silicon phosphide (SiP), two-dimensional crystal, two monolayers in the same orientation, phosphorus above phosphorus; DFT (LDA); binding energy per unit area between the two layers: 0.072 J m-2